Within G0W0+BSE, K$_{2}$BrCl in P4/mmm, No. 123 (3 + 3 superlattice) is found to have a n at 589 nm including e–h interaction of 1.618.

In experiments on unstrained MgAl2O4 (spinel, Fd-3m), the refractive index is 1.719 (at 589 nm, artificial). Within HSE06+BSE, normal spinel MgAl$_{2}$O$_{4}$ (-0.8% biaxial strain in the (111) plane) is found to have a n at 589 nm including e–h interaction of 1.772.

In the lab, unstrained SiC (2H, P63mc) shows a refractive index of 2.6686 (at 500 nm). Within HSE06+BSE, 2H-SiC in P63mc (+3% shear strain between [1-100] and [0001]) is found to have a n at 589 nm including e–h interaction of 2.698.

Within HSE06+BSE, Al3N2As in Cmc21 (+0.75% biaxial strain in the (001) plane) is found to have a n at 589 nm including e–h interaction of 2.926.

Within G0W0+BSE, ZrSnO4 in Cmmm is found to have a n at 589 nm including e–h interaction of 2.039.

NaCaIrH$_{6}$ in P4/nmm, No. 129 was studied in HSE06+BSE, where its n at 589 nm including e–h interaction equals 2.127.

fluorite-type SrBr$_{2}$ was studied in HSE06+BSE, where its n at 589 nm including e–h interaction equals 2.005.

Within HSE06+BSE, CdAl$_{2}$S$_{4}$ in P$\bar{4}$2m, No. 111 is found to have a n at 589 nm including e–h interaction of 2.407.

As measured, unstrained GaN (wurtzite, P63mc) has a refractive index of 2.35 (at 1000 nm). B1 GaN (-1% uniaxial strain along [001]) was studied in HSE06+BSE, where its n at 589 nm including e–h interaction equals 2.818.

Within HSE06+BSE, 3R-CuAlO$_{2}$ is found to have a n at 589 nm including e–h interaction of 2.464.